Crystal, Symmetry, Case, Theory, Result
InYCl6, C2/c, -, HLE17, median energy of optical transitions 9.444 eV
Cu2CdSiTe4, Ama2, -, PBEsol, median energy of optical transitions 2.834 eV; relative energy E_rel (reference: I-42m ordering) 26.89 meV per atom
MgTe, Fm-3m, uniaxial [001] strain of -0.5%, PBEsol, median energy of optical transitions 4.211 eV; strain energy 0.190 meV per atom; longitudinal stress in uniaxial tension (+) or compression (−) -0.462 GPa